First-principles data

r²SCAN predicts that monoclinic BiIrP (P2_1/c) has a compression modulus of 143 GPa.

r²SCAN gives tetragonal V2NbO3 (P4/mmm) a compression modulus of 226 GPa.